DFT results

crystal, symmetry, functional, remark, total magnetic moment per formula unit [μ_B]
V4CdC2, P-3m1, DFT (r2SCAN), -, 0.00
Y(SeO3)F, P2_1/m, hybrid DFT (HSE06), -, 0.00
Cd3Br2F4, R-3m, r²SCAN+D4, -, 0.00
MgPd5Se, P4/mmm, DFT (r2SCAN), -, 0.00
Lu2TiNbO7, Cm, HSEsol, another spin order may be lower, 1.00
UCoB2, Pnma, DFT (r2SCAN), -, 2.4
Sr2NiRh2, Cmce, DFT (r2SCAN), the magnetic order is undecided, 0.00
cubic Laves phase NbCo2, -, vdW-DF2, -, 0.4
BaCoNiSb2, I-4m2, DFT (PBEsol), another spin order may be lower, 0.93
L12 ScAl3, -, DFT (r2SCAN), -, 0.00
LuAuO2, R-3m, DFT (r2SCAN), -, 0.00
CoPd4Al5, P4/mmm, optPBE-vdW, -, 0.46
Cs2TiI6, P-3m1, rev-vdW-DF2, -, 0.00
Fe4GeSi, P3m1, DFT (r2SCAN), -, 8.80
MoOF4, P4/n, DFT (r2SCAN), -, 0.00
SrReTeO6, P312, hybrid DFT (HSE06), another spin order may be lower, 1.00
Rh4CuAl3, I4/mmm, DFT (r2SCAN), -, 0.00
FeCoNi6, Fm-3m, DFT (PBEsol), -, 8.18
Rb3Tl3CrBr8, C2/m, r²SCAN+U+rVV10, -, 4.00
PtCdSb, F-43m, DFT (r2SCAN), -, 0.00
CoPt12Ni3, P4/mmm, SOGGA, -, 5.77
KLaReTcO6, C2/m, hybrid DFT (HSE06), -, 0.00
Sr2CrSbO6, C2/m, PBEsol+SOC, other calculations of this phase find no net moment, 3.00
Hf2CuGa3, P3m1, DFT (r2SCAN), -, 0.00
Li3Be2(N3)N2, Pc, DFT (r2SCAN), -, 0.00
CaHf(NH2)6, P-1, r²SCAN+rVV10, -, 0.00
NiFeO3, R3, DFT (r2SCAN), -, 2.0
ThIr2Ge2, P4/nmm, DFT (r2SCAN), -, 0.00
Ag2NiRhO4, P2/m, r²SCAN+U, -, 1.00
Rh2MnGe, I4/mmm, DFT (PBE), -, 0.00
BaMn4N3, P4/mmm, DFT (r2SCAN), -, 0.00
Lu4CoGe12, Im-3m, DFT (PBE), another spin order may be lower, 1.21